Computed values

the titanium ruthenium oxide TiRuO$_{4}$ in No. 9 was studied in r2SCAN+U, where its total magnetic moment equals 0.00 μB per formula unit.